DFT results

Crystal, Symmetry, Functional, Unit cell volume (Z = 1) [Å³]
tetragonal Ti3Fe2Pd, P4/mmm, EAM (force field), 89.57